First-principles data

Within DFT (r2SCAN), orthorhombic intermetallic Sr2Cu3Au (Fmmm, No. 69) is found to have a volume of 22.9 Å³/atom.
Sn3SeTe2 (P3m1) was studied in CHGNet 0.3.0 (machine-learned potential), where its volume equals 31.2 Å³/atom.